Simulation summary

Crystal	Symmetry	Theory	Result
Cs2 F5 Fe1	P4/mmm, no. 123	PET-OMat-S (machine-learned potential)	unit-cell volume (8 atoms) 183.8 Å³; volume per atom 22.98 Å³
Nb2Pd	Fmmm	r²SCAN	cell volume (Z = 4) 201.2 Å³
Al1 Zn8	I4/mmm, no. 139	GGA-PBEsol	unit cell volume 259.6 Å³; number of atoms in the cell 18
Pt8Ni2ZnHg	I4/mmm	HSE	unit-cell volume 356.4 Å³; number of atoms in the cell 24; volume per atom 14.85 Å³
MgS	P42/mnm	mBEEF	unit cell volume 187.8 Å³; number of formula units Z 4
Li3 Mg2 O6 Pd1	C2/m, no. 12	r²SCAN	unit cell volume 217.9 Å³; number of atoms in the cell 24; volume per atom 9.080 Å³
Ag1 Al1 O4 Zn2	I-42m, no. 121	GGA-PBEsol	unit cell volume 193.3 Å³; number of atoms in the cell 16
SiGe2	Pnnm	PET-OMat-S (machine-learned potential)	volume of the conventional unit cell (Z = 2) 112.5 Å³
B2 ZrPd	Pm-3m	EAM (force field)	unit cell volume (Z = 1) 39.18 Å³
As1 Br1 Ca1 Mg1	P4/nmm, no. 129	optB88-vdW	unit cell volume 201.5 Å³; number of atoms in the cell 8
F13 Rb1 Sb4	I-4, no. 82	r²SCAN	volume of the conventional unit cell (36 atoms) 603.7 Å³
Mg3ZrAg2	P4/mmm	r²SCAN	cell volume V (Z = 1) 117.3 Å³; volume per atom 19.55 Å³
neodymium sesquitelluride	Pnma, no. 62	HSEsol	volume of the unit cell 631.6 Å³; number of formula units Z 4
Y2RuPd3Si4	P-4m2	r²SCAN	volume of the conventional unit cell 167.2 Å³; number of atoms in the cell 10; volume per atom 16.72 Å³
Al1 B10 Mg2 Ti2	P6/mmm, no. 191	r²SCAN	cell volume V (Z = 1) 133.4 Å³
Ag2HfTiO5	P1	r²SCAN	cell volume V (Z = 8) 973.4 Å³